First-principles data

Calculations on CrB-type YSi with r²SCAN yield a unit cell volume of 173.8 Å³ and a number of atoms in the cell of 8.